Computed values

hybrid DFT (HSE06) run on tetragonal NaRbTe (No. 129) finished: theoretical smallest direct gap = 2.774 eV
OFR2 run on monoclinic Pt2HfSe6 (No. 12) finished: theoretical smallest direct gap = 0.963 eV
DFT (PBEsol) run on rhombohedral Zn2HgBeS4 (No. 160) finished: theoretical smallest direct gap = 0.999 eV
evGW0@r2SCAN run on antiperovskite Sr3GeO (No. 62) (remark: doubtful: the k-mesh, or the interpolation on it, may be too coarse) finished: theoretical smallest direct gap = 0.826 eV